Computed values

zinc silicon nitride (R3m), shear strain of +4.5% between the [1-100] and [0001] directions / optB88-vdW / energy relative to the unstrained cell 4.882 meV/atom / shear stress 3.198 GPa
Cs3Ag2PbF9 (P-3m1) / r2SCAN meta-GGA / states at the Fermi level per eV per atom of its element (Ag 4d) 0.99 / states at the Fermi level per eV per atom of its element (Pb 6s) 0.31 / states at the Fermi level per eV per atom of its element (Pb 6p) 0.029 / states at the Fermi level per eV per atom of its element (F 2p) 0.18
Na contact to ZnS (001) / r2SCAN meta-GGA / interface energy -2.10 J/m²
MnSbSe4 (C2/m), temp. 600 K / r2SCAN+rVV10 / median speed (heat carriers along the best direction) 1.8 km/s / median lifetime (heat carriers along the best direction) 7.6 ps
RbKZnF4 (I4mm) / r2SCAN meta-GGA / energy of formation -2.9 eV/atom
Zr4PtGa3 (Pmm2) / r2SCAN meta-GGA / mean Bader charge (Zr) 1.47 e / mean Bader charge (Pt) -2.12 e / mean Bader charge (Ga) -1.26 e
zinc tungstate (P2/c) / r2SCANh / net moment 0.0 μB/atom
Sr2InWO6 (P2_1/c) / r2SCAN+U / bulk modulus 158 GPa